[DFT (r2SCAN)] HfMoAs4 (Cm, monoclinic): per-atom electron population of the occupied Hf(5d) states = 3.1, occupied Hf 5d band center relative to the Fermi level = -2.99 eV, per-atom electron population of the occupied Mo(4d) states = 5.3, occupied Mo 4d band center relative to the Fermi level = -2.94 eV, per-atom electron population of the occupied As(4s) states = 1.6, occupied As 4s band center relative to the Fermi level = -11.18 eV
[r2SCAN+rVV10] C2H8NBr (P2_1/m, monoclinic): mean Bader basin volume V_Bader of C = 9.0 Å^3, mean Bader basin volume V_Bader of H = 5.1 Å^3, mean Bader basin volume V_Bader of N = 12.9 Å^3, mean Bader basin volume V_Bader of Br = 40.3 Å^3
[DSH+SOC] MgHg2Zn3Te6 (Pmm2, orthorhombic): computed Eg = 1.39 eV
[hybrid DFT (HSE06)] InAlMo2O8 (P-3m1, trigonal), under biaxial strain of +1% in the (0001) plane: computed Eg = 4.07 eV
[r2SCAN+SOC] SrMg2CrN4 (Pmn21), electrons: thermopower at 600 K for a doping level of 1e+18 cm⁻³ = -802 μV/K, thermopower at 600 K for a doping level of 1e+19 cm⁻³ = -604 μV/K, thermopower at 600 K for a doping level of 1e+20 cm⁻³ = -405 μV/K, thermopower at 600 K for a doping level of 1e+21 cm⁻³ = -210 μV/K
[r2SCAN+SOC] Hf3Ir5B2 (P4/mbm, tetragonal) (remark: The undoped crystal's own electrons and holes change the coefficient by 10 μV/K or more up to 10²¹ per cm³ at 300 K, up to 10²¹ at 600 K and up to 10²¹ at 900 K, and the second set's often at heavier doping and lower temperature too. Those values, of which some even have their sign reversed, hang on the overlap, and on giving electrons and holes the same relaxation time. r2SCAN can close a real gap. HSE06 gives these bands no gap): thermopower of the undoped material at room temperature assuming DOS-proportional scattering = 8 μV/K, thermopower of the undoped material at 600 K assuming DOS-proportional scattering = 12 μV/K, thermopower of the undoped material at 900 K assuming DOS-proportional scattering = 12 μV/K
[hybrid DFT (HSE06)] BaVSe3 (Cmc2_1, orthorhombic): computed Eg = 0.17 eV
[MACE-MPA-0 (machine-learned potential)] SrZnC2O6 (R-3): average volume per atom = 12.1 Å³/atom
[DFT (r2SCAN)] Ca2Pd5Cu5 (Pmmm, orthorhombic): formation enthalpy = -0.38 eV per atom
[Boltzmann equation in the hybrid HSE06] Ba3As2P (P-62m, hexagonal), temperature: 300: average lattice thermal conductivity at room temperature from the Boltzmann transport equation (HSE06) = 2.39 W/m·K, lattice thermal conductivity along the least conductive direction at room temperature (BTE, HSE06) = 2.36 W/m·K, anisotropy factor κ_lat(max)/κ_lat(min) at room temperature from the BTE with the HSE06 hybrid functional = 1.02, average fractional linewidth Γ/ω at room temperature from the HSE06 phonon BTE = 2.01 %, relative coherence contribution to the lattice thermal conductivity at room temperature (BTE, HSE06) = 4.69 %
[DFT (r2SCAN)] Ti2Rh3Sn2 (R3m, rhombohedral): computed width of the forbidden gap in the insulating spin sub-band = 0.44 eV
[vdW-DF-cx] C14H14N4O6 (P-1, triclinic), +3% uniaxial deformation along [100], cell otherwise fixed: computed Eg = 1.77 eV
[derived from Boltzmann transport at a constant relaxation time (r2SCAN's bands fitted to HSE06's, with spin-orbit coupling), and from Boltzmann transport with scattering in proportion to the density of states (r2SCAN's bands fitted to HSE06's, with spin-orbit coupling)] AgCdAuGeTe4 (I-4, tetragonal), temperature: 300, bands: hse06: intrinsic (undoped) Seebeck coefficient S at room temperature (consensus of both models) = -64 μV/K
[TASK] BaLaTi2O6 (P4/mmm, tetragonal), Hf replacing Ba, on 1 of 4 sublattice sites: density of electronic states g(E) within roughly 0.4 eV on either side of the Fermi level = 0.376 states/eV per atom
[DFT (r2SCAN)] Y2Ir3Zn (R-3m, rhombohedral): per-atom electron population of the occupied Y(4d) states = 2.2, occupied Y 4d band center relative to the Fermi level = -2.80 eV, per-atom electron population of the occupied Ir(5d) states = 8.1, occupied Ir 5d band center relative to the Fermi level = -2.69 eV, per-atom electron population of the occupied Zn(3d) states = 9.9, occupied Zn 3d band center relative to the Fermi level = -7.32 eV
[r2SCAN+rVV10] CsCl-type EuTe: mean Bader basin volume V_Bader of Eu = 22.0 Å^3, mean Bader basin volume V_Bader of Te = 40.5 Å^3
[AM05] Ti2CuPb (P4/mmm) (remark: without LO-TO splitting): highest-frequency Γ mode without LO–TO splitting = 289 cm^-1
[hybrid DFT (HSE06)] body-centered cubic Ag3PO4: computed Eg = 1.77 eV
[r2SCAN+rVV10] CdP2 (I4_122, tetragonal): density ρ = 4.38 g/cc, ΔE vs. competing phases = 10 meV/atom, cohesive energy = 2.97 eV per atom; vs experimental value: CdP2 (tetragonal): density 4.19 g/cm³
[hybrid DFT (HSE06)] PuICl2 (Cmcm, orthorhombic): computed smallest direct band-gap energy Eg,dir = 2.43 eV
[DFT (r2SCAN)] SrIn(PO4)2 (C2/m, monoclinic): d(log moment)/d(log volume) = 0.12, hydrostatic bulk modulus = 53.2 GPa
[r2SCAN+SOC] TiRhAs (F-43m, cubic) (remark: The undoped crystal's own electrons and holes change the coefficient by 10 μV/K or more up to 10¹⁸ per cm³ at 900 K, and the second set's often at heavier doping and lower temperature too. Those values hang on the gap, and on giving electrons and holes the same relaxation time. r2SCAN usually makes a gap too narrow. HSE06 gives these bands a gap of 1.59 eV): thermopower of the undoped material at 600 K assuming DOS-proportional scattering = -225 μV/K, thermopower of the undoped material at 900 K assuming DOS-proportional scattering = -38 μV/K
[DFT (r2SCAN)] Gd6C2O3N (C2/m): nearest-neighbour Gd–C distance = 2.47 angstrom, nearest-neighbour Gd–N distance = 2.47 angstrom, nearest-neighbour Gd–O distance = 2.52 angstrom
[r2SCAN+SOC] Nb2FePdSn2 (I-42d): r2SCAN+SOC band gap = 0.65 eV
[DFT-PBEsol] In2AlP2As (I-4m2, tetragonal) (remark: doubtful): static k value = 13.9
[r2SCAN+rVV10 with HSE06 band edges] CuC2N3 (Cmcm, orthorhombic), Cd replacing Cu, at the chemical potentials of the host's decomposition phases: energy of defect formation with the Fermi level at the gap centre = 0.51 eV
[r2SCAN+U] Tl2Co3RuF12 (C2/m): computed Eg = 0.62 eV
[HSE06+SOC] CsSnF3 (Pnma), holes: thermopower at room temperature for a doping level of 1e+18 cm⁻³ = 642 μV/K, thermopower at room temperature for a doping level of 1e+19 cm⁻³ = 444 μV/K, thermopower at room temperature for a doping level of 1e+20 cm⁻³ = 250 μV/K, thermopower at room temperature for a doping level of 1e+21 cm⁻³ = 87 μV/K
[CHGNet 0.3.0 (machine-learned potential)] W2TiVO8 (Imm2), (100) surface, 10.1 Å film: E_surf = 0.55 J/m²
[r2SCAN+rVV10] CaSnF6(01-12) (R-3) on zinc oxide (11-20) (P6_3mc): work of separation per unit area = 1.37 J/m², shortest film–substrate distance = 2.03 angstrom, interface dipole potential = 1.18 eV
[r2SCAN and r2SCAN+rVV10] Zn2TeSe (P3m1, trigonal) (remark: signs depend on the cell's orientation): ionic Pockels tensor component r33^ion = -0.29 pm/V, ionic Pockels tensor component r13^ion = -0.29 pm/V, ionic Pockels tensor component r51^ion = -0.20 pm/V, ionic Pockels tensor component r22^ion = -0.04 pm/V
[hybrid DFT (HSE06)] Mg2HgZnSe4 (I-42m, tetragonal), H interstitial: trap level Et − Ev (+1/-1) = 1.89 eV, trap depth Ec − Et (+1/-1) = 0.25 eV